DFT results

Cu1 I1 Te2 in P2₁/c, no. 14 was studied in HSE06+D3, where its calculated Eg equals 1.58 eV. In experiments on Cu1 I1 Te2 (P21/c), the optical gap is 1.2 eV (single crystal, 298 K, spectral reflectance).

Within PBEsol, Mg1 Ni1 Sb1 in F4̄3m, no. 216 (on the lattice of MgPdSb) is found to have a density of states within about 0.2 eV of the Fermi energy of 0.557 states/eV per atom, an average Fermi velocity of 6.060 10⁵ m/s and a largest single-site spin moment (m_max) of 0.000 Bohr magnetons.

Within r2SCAN, RbTaO2(OH)2 in P31m is found to have a calculated Eg of 3.79 eV.

Nb₂CAs MAX phase was studied in PBEsol, where its electrical resistivity at 300 K equals 17.1 μΩ cm. Experimentally, it has a resistivity of 130 μΩ cm (211 MAX phase, 300 K).

In4 Mo1 S2 in P3m1, no. 156 was studied in r2SCAN+rVV10, where its total magnetic moment per atom equals 0.00 μB/atom.

Ba2 I1 Sb1 in R3̄m, no. 166 was studied in PBE, where its E_f equals -1.43 eV per atom.

Within PBE, α-tin in Fd3̄m, no. 227 is found to have a density of states within about 0.2 eV of the Fermi energy of 0.081 states/eV per atom.

Within r2SCAN, Os2 Si1 Ti1 in Fm3̄m, no. 225 is found to have an E_f of -0.70 eV per atom.